DFT results

BaNb<sub>2</sub>O<sub>6</sub> (space group Pbam), T = 300 K
functional: r²SCAN
lattice thermal conductivity along the a axis: 2.3 W m-1 K-1
κ<sub>ph</sub> ∥ b: 1.8 W m-1 K-1
lattice thermal conductivity κ<sub>l</sub> in the c direction: 6.8 W m-1 K-1

KPtIO<sub>6</sub> (space group P312), T = 600 K
functional: r²SCAN
phonon thermal conductivity: 3.8 W m-1 K-1
lattice contribution to thermal conductivity in the isotopically pure limit: 3.8 W m-1 K-1
κ<sub>L</sub> at 100 nm grain size: 3.0 W m-1 K-1
phononic thermal diffusivity: 1.6 mm²/s
constant-volume heat capacity: 2.44 MJ/(m³ K)
heat-capacity-weighted phonon–phonon linewidth in per cent of frequency: 2.6

perovskite RbMnF<sub>3</sub>, T = 300 K
functional: r²SCAN+U
phonon thermal conductivity: 2.7 W m-1 K-1
lattice contribution to thermal conductivity in the isotopically pure limit: 2.7 W m-1 K-1
κ<sub>L</sub> at 100 nm grain size: 2.4 W m-1 K-1
phononic thermal diffusivity: 1.1 mm²/s
constant-volume heat capacity: 2.47 MJ/(m³ K)
heat-capacity-weighted phonon–phonon linewidth in per cent of frequency: 5.0

Ba<sub>2</sub>Cu<sub>3</sub>O<sub>5</sub> (space group Cmmm), T = 300 K
functional: r²SCAN
lattice thermal conductivity along the a axis: 7.0 W m-1 K-1
κ<sub>ph</sub> ∥ b: 4.9 W m-1 K-1
lattice thermal conductivity κ<sub>l</sub> in the c direction: 3.0 W m-1 K-1

ZnBeS<sub>2</sub> (space group Pmn2<sub>1</sub>), T = 600 K
functional: r²SCAN
phonon thermal conductivity: 8.6 W m-1 K-1
lattice contribution to thermal conductivity in the isotopically pure limit: 8.8 W m-1 K-1
κ<sub>L</sub> at 100 nm grain size: 4.6 W m-1 K-1
phononic thermal diffusivity: 3.7 mm²/s
constant-volume heat capacity: 2.33 MJ/(m³ K)
heat-capacity-weighted phonon–phonon linewidth in per cent of frequency: 1.8

Ti<sub>3</sub>O<sub>5</sub> (space group C2/m), T = 300 K
functional: r²SCAN+U
lattice thermal conductivity along the a axis: 7.4 W m-1 K-1
κ<sub>ph</sub> ∥ b: 13 W m-1 K-1
lattice thermal conductivity κ<sub>l</sub> in the c direction: 6.5 W m-1 K-1

WMoSe<sub>4</sub> (space group P-6m2), T = 300 K
functional: r²SCAN+rVV10
lattice thermal conductivity along the a axis: 52 W m-1 K-1
κ<sub>ph</sub> ∥ b: 52 W m-1 K-1
lattice thermal conductivity κ<sub>l</sub> in the c direction: 1.7 W m-1 K-1

GeS<sub>2</sub> (space group Ibam), T = 600 K
functional: r²SCAN+rVV10
lattice thermal conductivity κ<sub>l</sub> in the c direction: 8.2 W m-1 K-1